## monoclinic calcium gallium ruthenium oxide Ca2GaRuO6 in No. 14, (001) face, outermost layer 2 O, subsurface GaRu, from the bulk band edges
DFT-r2SCAN results
E_vac − E_CBM: 5.07 eV

## orthorhombic ZrS3 (zirconium trisulphide) in No. 63, (130) face, outermost layer S, subsurface S and ZrS, from the bulk band edges
DFT-HSE06 results
E_vac − E_CBM: 4.47 eV

## Y2Ge3N4O3, slab model of the (100) surface, roughly 8 angstroms thick, using the ordered phase's crystallographic axes, outermost nitrogen atoms replaced by antimony
DFT-r2SCAN results
E_vac − E_CBM: 3.91 eV

## tetragonal CuInGeSe4 in No. 82, (001) face, outermost layer a half-occupied layer of Ge, subsurface 2 Se, from the bulk band edges
r2SCAN+rVV10 results
E_vac − E_CBM: 4.37 eV